DFT-r2SCAN gives Nb1 Zn2 [P6/mmm] a cell volume V (3 atoms) of 45.69 Å³ and a volume per atom of 15.23 Å³.

PBE+D3(BJ) predicts that WSeTe [R3m] has a cell volume V (hexagonal axes, Z = 3) of 197.6 Å³.

DFT-PBEsol gives Ga1 In1 Sb2 [P3m1] a cell volume V of 126.2 Å³ and a number of formula units Z of 1.

HSE12s predicts that WCo2Cu [I4/mmm] has a cell volume V of 91.79 Å³ and a number of atoms in the cell of 8.

DFT-PBEsol gives Mg1 Pt6 Sn1 [P4/mmm] a cell volume V (8 atoms) of 123.9 Å³.

DFT-r2SCAN predicts that ordered Ba2ZnSb1.5P0.5 [Cm] has a cell volume V of 686.7 Å³ and a number of atoms in the cell of 20.

r²SCAN+rVV10 predicts that Hf3VC2Si2 [P3m1] has a cell volume V (Z = 1) of 114.6 Å³.

DFT-r2SCAN gives Ba1 Bi2 Nb3 O12 Tl1 [R32] a cell volume V (hexagonal axes) of 1004 Å³, a number of atoms in the cell of 57 and a volume per atom of 17.62 Å³.